We ran r²SCAN on Ba2La2O5 (P21/c, monoclinic) (remark: doubtful) and found that its hole mass (harmonic mean over directions) is 3.991 m_e.
We ran HSE06 on the random-alloy phase of Ge0.875Pb0.125Se (Pnma, orthorhombic) and found that its calculated band gap with spin-orbit coupling is 1.35 eV and its calculated least direct gap is 1.47 eV.
We ran r²SCAN on Sr2Pt3Al4Ge (P-4m2, tetragonal) and found that its permittivity at 633 nm (ε1) is -11 and its permittivity at 633 nm (ε2) is 20.
We ran r2SCAN with HSE06 band edges on a vacant rhodium site (VRh) in O3-NaRhO2 (growth conditions most conducive to defect formation) and found that its formation energy with Fermi level at valence band top (charge -3) is 7.23 eV.
We ran r²SCAN on Mg2CoO4 (Fd-3m, cubic) and found that its Curie Weiss temperature is -338 K.
We ran PET-MAD-S 1.6 (machine-learned potential) on Nb6RuSn (Pm-3, cubic) and found that its bulk modulus is 149 GPa.
When Y11Co4Ga9 (Cmmm, orthorhombic) is calculated with r²SCAN, the energy of formation is -0.50 eV/atom.
We ran r²SCAN on SrTa2N4 (Cmcm, orthorhombic) and found that its mean Bader basin volume (Sr) is 14.7 Å³, its mean Bader basin volume (Ta) is 10.1 Å³ and its mean Bader basin volume (N) is 13.2 Å³.